Calculated properties

Within r2SCAN+rVV10 with HSE06 band edges, substitutional Sb on the Te site (Sb_Te) in sulvanite-type copper tantalum telluride (growth conditions giving the lowest defect formation energy) is found to have a formation energy with the Fermi level at midgap of 0.82 eV.
Within r2SCAN with HSE06 band edges, Na-site Ho in Na₃AgO₂ (Ibam, No. 72) (Wyckoff site 4a, (x, y, z) = (0, 0, 0.25), atomic chemical potentials minimizing the defect formation energy) (remark: further charges may be stable) is found to have an E_form at the VBM (q = +1) of 2.98 eV and an E_form at the VBM (q = 0) of 5.07 eV.
Rb₂Ge₄O₇ (P3̄m1) was studied in DFT (r2SCAN), where its bulk modulus divided by modulus of rigidity equals 1.82, its longitudinal acoustic velocity equals 4.75 km s⁻¹, its S-wave velocity VS equals 2.68 km s⁻¹, its average sound velocity equals 2.98 km s⁻¹, its Debye temperature equals 343 K and its minimum lattice contribution to the thermal conductivity equals 0.84 W/mK.
NbWZn₄ (F4̄3m) was studied in DFT (r2SCAN), where its volume per atom equals 14.1 Å³ per atom.